Computed values

Task: estimate the DFT-HSE06 result for trigonal Ga2Al2AsSb3 (space group P3m1).
Answer: unit-cell volume 221.3 Å³ and number of formula units Z 1